First-principles data

crystal, symmetry, case, method, result
Sr6N2Te3, R-3c, at 600 K, r²SCAN+rVV10, lattice thermal conductivity 0.91 W/(m K); isotopically pure lattice thermal conductivity 0.91 W/(m K); lattice thermal conductivity in 100 nm grains 0.80 W/(m K); lattice thermal diffusivity 0.64 mm²/s; isochoric heat capacity 1.41 MJ/(m³ K); heat capacity weighted anharmonic linewidth percent of frequency 6.0
TlV(SO4)2, P-3, -, r²SCAN+U, mean Bader charge (Tl) 0.89 e; mean Bader charge (V) 2.08 e; mean Bader charge (S) 4.10 e; mean Bader charge (O) -1.40 e
Sr3AgZn3, C2/m, -, r²SCAN, resistivity times mean free path along worst axis 46.4 ×10⁻¹⁶ Ω m²
TcCaF₆, "R-3, rhombohedral", -, r²SCAN, hole mass (in the ab plane) 26 m_e
TiMoN2, Pmmn, "(011) surface, ending in Ti over 2 N", r²SCAN, tensile surface stress averaged over directions 4.2 N/m
BiInPt₅, "P4/mmm, tetragonal", -, r²SCAN, bulk modulus 170 GPa
Sr3MoO6, P21/c, "(010) surface, ending in O over O and SrO", r²SCAN, filled surface states above valence top 0.89 eV; tensile surface stress averaged over directions 0.4 N/m
BaPdCdGa, R3m, -, r²SCAN, volume 26.5 Å³/atom
PdCo₂, "P-3m1, trigonal", -, r²SCAN, resistivity times mean free path along worst axis 12.1 ×10⁻¹⁶ Ω m²; spin polarisation of current 39 %
ordered W₀.₃₇₅Mo₀.₆₂₅, "Im-3m, cubic", -, r²SCAN, formation energy 0.00 eV/atom
potassium aurate(III) (KAuO₂), "Cmcm, orthorhombic", "ε_biax = +1.5% in the (001) plane, all other strains zero", GGA-PBEsol, lowest optical phonon at the zone centre (negative if imaginary) 78.66 cm⁻¹; mean electronic relative permittivity 3.502; long-wavelength refractive index (mean over directions) 1.871
WGd₂O₆, "P2/c, monoclinic", at T = 300 K, r²SCAN, frequency below which heat is carried (50%) 48 cm-1; frequency below which heat is carried (90%) 131 cm-1